DFT results

We ran r2SCAN with spin–orbit coupling on ThAu2Si2 (space group I4/mmm, #139) (remark: The undoped crystal's own electrons and holes change the coefficient by 10 μV/K or more up to 10²¹ per cm³ at 300 K, up to 10²¹ at 600 K and up to 10²¹ at 900 K, and the second set's often at heavier doping and lower temperature too. Those values, of which some even have their sign reversed, hang on the overlap, and on giving electrons and holes the same relaxation time. r2SCAN can close a real gap) and found that its Seebeck coefficient Sa of the undoped material at 300 K is 4 μV/K, its Seebeck coefficient Sa of the undoped material at 600 K is 4 μV/K, its Seebeck coefficient Sa of the undoped material at 900 K is 4 μV/K, its undoped c-axis Seebeck coefficient at 300 K is 4 μV/K, its undoped c-axis Seebeck coefficient at 600 K is 4 μV/K and its undoped c-axis Seebeck coefficient at 900 K is 0 μV/K.
We ran HSE06 with spin–orbit coupling on RbZn4P3 (space group P4/mmm) and found that its Seebeck coefficient Sa of the undoped material at 600 K is -390 μV/K, its Seebeck coefficient Sa of the undoped material at 900 K is -266 μV/K and its undoped c-axis Seebeck coefficient at 900 K is 748 μV/K.
When MoN2 (space group P63/mmc, #194) is calculated with HSE06 with spin–orbit coupling, the thermopower S (undoped, T = 900 K) is 197 μV/K.
We ran r2SCAN with spin–orbit coupling on LaAuSb2 (space group P4/nmm, #129) (remark: The undoped crystal's own electrons and holes change the coefficient by 10 μV/K or more up to 10²¹ per cm³ at 300 K, up to 10²¹ at 600 K and up to 10²¹ at 900 K, and the second set's often at heavier doping and lower temperature too. Those values, of which some even have their sign reversed, hang on the overlap, and on giving electrons and holes the same relaxation time. r2SCAN can close a real gap. HSE06 gives these bands no gap) and found that its thermopower S (undoped, T = 900 K) is -26 μV/K.
We ran HSE06 with spin–orbit coupling on Rb2HgSnTe4 (space group I-42m, #121) and found that its Seebeck coefficient Sa of the undoped material at 600 K is -511 μV/K, its Seebeck coefficient Sa of the undoped material at 900 K is -359 μV/K, its undoped c-axis Seebeck coefficient at 600 K is -429 μV/K and its undoped c-axis Seebeck coefficient at 900 K is -280 μV/K.
When PbPdF4 (space group I4/mcm, #140) is calculated with r2SCAN with spin–orbit coupling (remark: The undoped crystal's own electrons and holes change the coefficient by 10 μV/K or more up to 10¹⁹ per cm³ at 900 K, and the second set's often at heavier doping and lower temperature too. Those values, of which some even have their sign reversed, hang on the gap, and on giving electrons and holes the same relaxation time. r2SCAN usually makes a gap too narrow. HSE06 gives these bands a gap of 2.87 eV; The holes are so heavy that they may hop rather than move in bands, which the calculation assumes), the Seebeck coefficient Sa of the undoped material at 900 K is -680 μV/K and the undoped c-axis Seebeck coefficient at 900 K is -727 μV/K.
We ran HSE06 with spin–orbit coupling on TeSe2 (space group R-3m, #166) and found that its thermopower S (undoped, T = 300 K) is -250 μV/K, its thermopower S (undoped, T = 600 K) is -83 μV/K and its thermopower S (undoped, T = 900 K) is -33 μV/K.
When CuCd2GaSe4 (space group I-42m, #121) is calculated with r2SCAN with spin–orbit coupling (remark: The undoped crystal's own electrons and holes change the coefficient by 10 μV/K or more up to 10¹⁸ per cm³ at 600 K and up to 10¹⁹ at 900 K, and the second set's often at heavier doping and lower temperature too. Those values, of which some even have their sign reversed, hang on the gap, and on giving electrons and holes the same relaxation time. r2SCAN usually makes a gap too narrow. HSE06 gives these bands a gap of 1.29 eV), the Seebeck coefficient Sa of the undoped material at 300 K is -814 μV/K, the Seebeck coefficient Sa of the undoped material at 600 K is -395 μV/K, the Seebeck coefficient Sa of the undoped material at 900 K is -260 μV/K, the undoped c-axis Seebeck coefficient at 300 K is -751 μV/K, the undoped c-axis Seebeck coefficient at 600 K is -369 μV/K and the undoped c-axis Seebeck coefficient at 900 K is -246 μV/K.
We ran HSE06 with spin–orbit coupling on BaMg2Bi2 (space group P-3m1, #164) and found that its thermopower S (undoped, T = 600 K) is -51 μV/K and its thermopower S (undoped, T = 900 K) is -41 μV/K.
We ran r2SCAN with spin–orbit coupling on TiSe3 (space group P21/m) (remark: The undoped crystal's own electrons and holes change the coefficient by 10 μV/K or more up to 10¹⁹ per cm³ at 300 K, up to 10²⁰ at 600 K and up to 10²⁰ at 900 K, and the second set's often at heavier doping and lower temperature too. Those values, of which some even have their sign reversed, hang on the gap, and on giving electrons and holes the same relaxation time. r2SCAN usually makes a gap too narrow. HSE06 gives these bands a gap of 0.46 eV) and found that its thermopower S (undoped, T = 300 K) is -135 μV/K, its thermopower S (undoped, T = 600 K) is -132 μV/K and its thermopower S (undoped, T = 900 K) is -120 μV/K.
When Ag2HgSnTe3S (space group Cm, #8) is calculated with HSE06 with spin–orbit coupling, the Seebeck coefficient along the maximum-conductivity direction at zero doping and T = 300 K is -135 μV/K, the Seebeck coefficient along the maximum-conductivity direction at zero doping and T = 600 K is -123 μV/K, the Seebeck coefficient along the maximum-conductivity direction at zero doping and T = 900 K is -80 μV/K, the S (undoped, second-best conducting axis, 300 K) is -569 μV/K, the S (undoped, second-best conducting axis, 600 K) is -332 μV/K and the S (undoped, second-best conducting axis, 900 K) is -249 μV/K.
When AgAuP3 (space group C2/m) is calculated with HSE06 with spin–orbit coupling, the Seebeck coeff. (intrinsic, 3rd most conductive direction, 300 K) is 503 μV/K, the Seebeck coeff. (intrinsic, 3rd most conductive direction, 600 K) is 172 μV/K and the Seebeck coeff. (intrinsic, 3rd most conductive direction, 900 K) is 41 μV/K.
We ran r2SCAN with spin–orbit coupling on Ag3InGa2Se6 (space group I-4, #82) (remark: The undoped crystal's own electrons and holes change the coefficient by 10 μV/K or more up to 10¹⁹ per cm³ at 900 K, and the second set's often at heavier doping and lower temperature too. Those values, of which some even have their sign reversed, hang on the gap, and on giving electrons and holes the same relaxation time. r2SCAN usually makes a gap too narrow. HSE06 gives these bands a gap of 1.21 eV) and found that its Seebeck coefficient Sa of the undoped material at 600 K is -462 μV/K, its Seebeck coefficient Sa of the undoped material at 900 K is -321 μV/K, its undoped c-axis Seebeck coefficient at 600 K is -457 μV/K and its undoped c-axis Seebeck coefficient at 900 K is -337 μV/K.
When InN (space group F-43m) is calculated with HSE06 with spin–orbit coupling, the thermopower S (undoped, T = 300 K) is -641 μV/K, the thermopower S (undoped, T = 600 K) is -286 μV/K and the thermopower S (undoped, T = 900 K) is -178 μV/K.
When ordered GeTe0.5Se0.5 (space group Pm, #6) is calculated with HSE06 with spin–orbit coupling, the Seebeck coefficient along the maximum-conductivity direction at zero doping and T = 300 K is 100 μV/K, the Seebeck coefficient along the maximum-conductivity direction at zero doping and T = 600 K is 136 μV/K, the Seebeck coefficient along the maximum-conductivity direction at zero doping and T = 900 K is 133 μV/K, the S (undoped, second-best conducting axis, 300 K) is -131 μV/K, the S (undoped, second-best conducting axis, 600 K) is 56 μV/K and the S (undoped, second-best conducting axis, 900 K) is 11 μV/K.
When SrNbO2N (space group Ima2, #46) is calculated with HSE06 with spin–orbit coupling, the thermopower S (undoped, T = 900 K) is -200 μV/K.
We ran HSE06 with spin–orbit coupling on BiZnInS4 (space group Imma) and found that its thermopower S (undoped, T = 900 K) is -398 μV/K.
We ran r2SCAN with spin–orbit coupling on ScPSe2S2 (space group P-1, #2) and found that its Seebeck coefficient along the maximum-conductivity direction at zero doping and T = 900 K is -642 μV/K, its S (undoped, second-best conducting axis, 900 K) is -515 μV/K and its Seebeck coeff. (intrinsic, 3rd most conductive direction, 900 K) is 305 μV/K.
When Zn2GeTe4 (space group I-42m, #121) is calculated with r2SCAN with spin–orbit coupling (remark: The undoped crystal's own electrons and holes change the coefficient by 10 μV/K or more up to 10¹⁸ per cm³ at 600 K and up to 10¹⁹ at 900 K, and the second set's often at heavier doping and lower temperature too. Those values hang on the gap, and on giving electrons and holes the same relaxation time. r2SCAN usually makes a gap too narrow. HSE06 gives these bands a gap of 0.88 eV), the Seebeck coefficient Sa of the undoped material at 300 K is -57 μV/K, the Seebeck coefficient Sa of the undoped material at 600 K is -10 μV/K, the Seebeck coefficient Sa of the undoped material at 900 K is -8 μV/K, the undoped c-axis Seebeck coefficient at 300 K is 70 μV/K, the undoped c-axis Seebeck coefficient at 600 K is 72 μV/K and the undoped c-axis Seebeck coefficient at 900 K is 88 μV/K.
We ran HSE06 with spin–orbit coupling on orthorhombic SiP and found that its Seebeck coefficient Sa of the undoped material at 900 K is -813 μV/K and its Seebeck tensor component Sbb at 900 K without doping is -944 μV/K.
We ran r2SCAN with spin–orbit coupling on Sr3Sc2Bi4 (space group C2/m, #12) (remark: The undoped crystal's own electrons and holes change the coefficient by 10 μV/K or more up to 10¹⁸ per cm³ at 300 K, up to 10²⁰ at 600 K and up to 10²⁰ at 900 K, and the second set's often at heavier doping and lower temperature too. Those values hang on the gap, and on giving electrons and holes the same relaxation time. r2SCAN usually makes a gap too narrow) and found that its thermopower S (undoped, T = 300 K) is 182 μV/K, its thermopower S (undoped, T = 600 K) is 145 μV/K and its thermopower S (undoped, T = 900 K) is 112 μV/K.
When Zn2SnTe4 (space group P-42m) is calculated with HSE06 with spin–orbit coupling, the Seebeck coefficient Sa of the undoped material at 300 K is -240 μV/K, the Seebeck coefficient Sa of the undoped material at 600 K is -152 μV/K, the Seebeck coefficient Sa of the undoped material at 900 K is -115 μV/K, the undoped c-axis Seebeck coefficient at 300 K is -60 μV/K, the undoped c-axis Seebeck coefficient at 600 K is -91 μV/K and the undoped c-axis Seebeck coefficient at 900 K is -86 μV/K.
We ran HSE06 with spin–orbit coupling on IrSb2 (space group P21/c) and found that its thermopower S (undoped, T = 600 K) is 259 μV/K and its thermopower S (undoped, T = 900 K) is 161 μV/K.
When Ba7In2Se6F8 (space group C2/m, #12) is calculated with r2SCAN with spin–orbit coupling, the Seebeck coefficient along the maximum-conductivity direction at zero doping and T = 900 K is -789 μV/K, the S (undoped, second-best conducting axis, 900 K) is -787 μV/K and the Seebeck coeff. (intrinsic, 3rd most conductive direction, 900 K) is -164 μV/K.
When CaAg2PdF6 (space group C2/m, #12) is calculated with r2SCAN with spin–orbit coupling (remark: The undoped crystal's own electrons and holes change the coefficient by 10 μV/K or more up to 10¹⁸ per cm³ at 900 K, and the second set's often at heavier doping and lower temperature too. Those values hang on the gap, and on giving electrons and holes the same relaxation time. r2SCAN usually makes a gap too narrow. HSE06 gives these bands a gap of 3.35 eV; The holes are so heavy that they may hop rather than move in bands, which the calculation assumes), the thermopower S (undoped, T = 900 K) is 441 μV/K.
We ran HSE06 with spin–orbit coupling on CdGaSbSe (space group R3m, #160) and found that its thermopower S (undoped, T = 600 K) is -284 μV/K and its thermopower S (undoped, T = 900 K) is -220 μV/K.
When CoAsS (space group Pmn21, #31) is calculated with HSE06 with spin–orbit coupling, the Seebeck coefficient Sa of the undoped material at 600 K is 464 μV/K, the Seebeck coefficient Sa of the undoped material at 900 K is 340 μV/K, the Seebeck tensor component Sbb at 600 K without doping is 156 μV/K, the Seebeck tensor component Sbb at 900 K without doping is 78 μV/K, the undoped c-axis Seebeck coefficient at 600 K is 44 μV/K and the undoped c-axis Seebeck coefficient at 900 K is 27 μV/K.
We ran r2SCAN with spin–orbit coupling on Cu2AuAsSe4 (space group I-42m, #121) (remark: The undoped crystal's own electrons and holes change the coefficient by 10 μV/K or more up to 10²¹ per cm³ at 300 K, up to 10²¹ at 600 K and up to 10²¹ at 900 K, and the second set's often at heavier doping and lower temperature too. Those values hang on the overlap, and on giving electrons and holes the same relaxation time. r2SCAN can close a real gap) and found that its thermopower S (undoped, T = 300 K) is 24 μV/K, its thermopower S (undoped, T = 600 K) is 36 μV/K and its thermopower S (undoped, T = 900 K) is 42 μV/K.
We ran r2SCAN with spin–orbit coupling on Td-WTe2 (remark: The undoped crystal's own electrons and holes change the coefficient by 10 μV/K or more up to 10²⁰ per cm³ at 300 K, up to 10²¹ at 600 K and up to 10²¹ at 900 K, and the second set's often at heavier doping and lower temperature too. Those values, of which some even have their sign reversed, hang on the overlap, and on giving electrons and holes the same relaxation time. r2SCAN can close a real gap. HSE06 gives these bands no gap) and found that its thermopower S (undoped, T = 300 K) is -19 μV/K, its thermopower S (undoped, T = 600 K) is -33 μV/K and its thermopower S (undoped, T = 900 K) is -31 μV/K.
When Sn4Te3Se (space group Cmmm) is calculated with r2SCAN with spin–orbit coupling (remark: The undoped crystal's own electrons and holes change the coefficient by 10 μV/K or more up to 10¹⁹ per cm³ at 300 K, up to 10¹⁹ at 600 K and up to 10²⁰ at 900 K, and the second set's often at heavier doping and lower temperature too. Those values, of which some even have their sign reversed, hang on the overlap, and on giving electrons and holes the same relaxation time. r2SCAN can close a real gap. HSE06 gives these bands no gap), the thermopower S (undoped, T = 300 K) is -34 μV/K, the thermopower S (undoped, T = 600 K) is 16 μV/K and the thermopower S (undoped, T = 900 K) is 55 μV/K.
We ran HSE06 with spin–orbit coupling on ZnGa4As4S (space group R3m, #160) and found that its Seebeck coefficient Sa of the undoped material at 900 K is -457 μV/K and its undoped c-axis Seebeck coefficient at 900 K is -835 μV/K.
We ran r2SCAN with spin–orbit coupling on monoclinic BaBiO3 (space group C2/m, #12) (remark: The undoped crystal's own electrons and holes change the coefficient by 10 μV/K or more up to 10¹⁸ per cm³ at 300 K, up to 10²⁰ at 600 K and up to 10²⁰ at 900 K, and the second set's often at heavier doping and lower temperature too. Those values, of which some even have their sign reversed, hang on the gap, and on giving electrons and holes the same relaxation time. r2SCAN usually makes a gap too narrow. HSE06 gives these bands a gap of 0.59 eV) and found that its Seebeck coefficient along the maximum-conductivity direction at zero doping and T = 300 K is -140 μV/K, its Seebeck coefficient along the maximum-conductivity direction at zero doping and T = 600 K is -76 μV/K, its Seebeck coefficient along the maximum-conductivity direction at zero doping and T = 900 K is -63 μV/K, its S (undoped, second-best conducting axis, 300 K) is 61 μV/K, its S (undoped, second-best conducting axis, 600 K) is 24 μV/K and its S (undoped, second-best conducting axis, 900 K) is -6 μV/K.